First-principles data

Li2Pb2O3 (space group P21/c)
functional: r²SCAN+rVV10
volume: 17 Å³ per atom

La5Li5Si4N12 (space group P-4b2)
functional: r²SCAN
calculated least direct gap: 2.92 eV

Sc3GeS2 (space group Immm)
functional: isotropic Eliashberg theory in r²SCAN
superconducting temperature by isotropic Eliashberg theory: 0.0 K

Mg(0001) bonded to rock salt-structured ZrC(001)
functional: r²SCAN+rVV10
work of separation: 1.53 J/m²
work of adhesion (at most twice the metal's surface energy): 1.33 J/m²
contact angle: 0 degrees
spacing: 2.44 Å

CuAu2Ti (space group P4/mmm), platinum at the gold position, site fraction 1/16
functional: GGA-PBEsol
remark: doubtful: the cells may differ in a second way, such as a distortion that only some of them made, so their differences needn't come from the stated change
substitution energy: -0.6 eV

BiMn2O2(PO4) (space group Pnma), at 300 K
functional: r²SCAN+U
cubic forces at classical thermal displacements percent of harmonic: 15

Al2Cu3Y (space group P6/mmm)
functional: r²SCAN
volume: 16 Å³ per atom

Bi2SnSb (space group R-3m)
functional: r²SCAN+rVV10
volume: 31 Å³ per atom

AgCd2GaS4 (space group Pmn21), (110) surface, ending in Ag over S
functional: r²SCAN
surface energy: 0.4 J/m²

Ti3ZrPb4O12 (space group I4mm)
functional: r²SCAN
remark: signs depend on the cell's orientation
second-harmonic coefficient (d31): 15.7 pm/V
second-harmonic coefficient (d33): -0.61 pm/V

AlZr (space group P4/mmm)
functional: r²SCAN
interband ε2 (3 eV): 15
interband ε2 (5 eV): 9.7

ZnBeTe2 (space group Pmn21), at 600 K
functional: r²SCAN+rVV10
cubic forces at classical thermal displacements percent of harmonic: 26
four phonon percent of heat carrying phonons scattering: 17
tunnelling percent of conductivity: 1

AlFe5Ti2B2 (space group P4/mbm)
functional: r²SCAN
formation energy: -0.3 eV per atom

HgCdMg2Te4 (space group I-4)
functional: GGA-PBEsol
remark: doubtful
mean electronic relative permittivity: 7.829
long-wavelength refractive index (mean over directions): 2.798

1:2 ordered perovskite Nb2NiBa3O9, neutral vacant nickel site, at the Ni-rich extreme
functional: r²SCAN+U
change of net moment: 0.2 μB

epsilon-SnAg3 (space group Pmmn), V at infinite dilution
functional: r²SCAN
remark: it replaces Ag; with a chemical potential of 0.0 eV for the replaced atom
heat of solution from its element: 0.59 eV

Zn11HfMg (space group P-1), aluminum at the zinc position (next to 10 Zn), site fraction 1/22
functional: PET-OMat-S (machine-learned potential)
substitution energy: 0.1 eV

InAsO4 (space group Pnma)
functional: r²SCAN
quadrupole coupling size (As): 28.8 MHz
highest NQR line (As): 16.1 MHz

C12H9Cl2CuN3S (space group Cc)
functional: r²SCAN+rVV10
electron mass (at 12° from [10−1]): 7.2 m_e
electron mass (along b): 8.8 m_e
electron mass (at 5° from [101]): 16 m_e

PbFeP2O7 (space group P21/c)
functional: r²SCAN+U
rms displacement at 298 K (Pb, a): 0.095 Å
rms displacement at 298 K (Pb, b): 0.100 Å
rms displacement at 298 K (Pb, c): 0.118 Å
rms displacement at 298 K (Fe, a): 0.089 Å
rms displacement at 298 K (Fe, b): 0.082 Å
rms displacement at 298 K (Fe, c): 0.099 Å

Y3N2 (space group R-3m)
functional: r²SCAN+rVV10
bulk modulus: 103 GPa

Cu2Ca3Ge4 (space group C2/m)
functional: r²SCAN
absorption of a small sphere in water (400 to 700 nm): 14 μm²/μm³
absorption of a small sphere in water (700 to 1350 nm): 8.0 μm²/μm³

Zn3AgBa2Sb4 (space group C222), germanium at the antimony position (site 1 of 3), site fraction 1/12
functional: r²SCAN
lattice constant a: 7.035 Å
lattice constant b: 7.078 Å
lattice constant c: 10.56 Å
mean distance from the doped site to its 4 nearest neighbours: 2.601 Å
change in volume per atom: -1.456 %

Be(NO3)2·4H2O (space group I-42d)
functional: r²SCAN+rVV10
energy above hull: 0.0 meV/atom
cohesive energy: 3.91 eV/atom
density: 1.70 g/cm³
expt.: density 1.59 g/cm³ (single crystal, measured density)

NaLiCdO2 (space group P3m1), -3% biaxial strain in the (11-20) plane
functional: r²SCAN+D4
lowest optical phonon at the zone centre (negative if imaginary): 123.9 cm⁻¹
mean electronic relative permittivity: 3.859
long-wavelength refractive index (mean over directions): 1.964

Cu2WSe4 (space group P-42m), electrons
functional: HSE06 + spin-orbit coupling
highest power factor over relaxation time (300 K): 8.0 ×10¹⁰ W/(m K² s)
highest power factor over relaxation time (600 K): 22 ×10¹⁰ W/(m K² s)
highest power factor over relaxation time (900 K): 33 ×10¹⁰ W/(m K² s)

Ni2MnPtO8 (space group P2/m), at 600 K
functional: r²SCAN+U
frequency below which heat is carried in 100 nm grains (50%): 108 cm-1
frequency below which heat is carried in 100 nm grains (90%): 288 cm-1

IrNi2La (space group R-3m), 193Ir Mössbauer spectroscopy
functional: r²SCAN
isomer shift against Ir metal (Ir): 1.49 mm/s

C20H14Br4N6O6 (space group P-1)
functional: r²SCAN+rVV10
electrons per atom (filled shells, C 2p): 2.5
band centre from the valence band top (filled shells, C 2p): -5.34 eV
electrons per atom (filled shells, H 1s): 0.6
band centre from the valence band top (filled shells, H 1s): -6.47 eV
electrons per atom (filled shells, O 2p): 4.7
band centre from the valence band top (filled shells, O 2p): -4.28 eV

Ga3Al3Ni4Ta2 (space group I4/mmm), lattice parameters set to V2Ni4Al3Ga3 values
functional: r²SCAN
lowest optical phonon at the zone centre (negative if imaginary): 99.71 cm⁻¹

TmMo6Se8 (space group R-3)
functional: r²SCAN
bulk modulus: 82 GPa

C10H3Br2Cl2IN2 (space group P1)
functional: r²SCAN+rVV10
bulk modulus: 11 GPa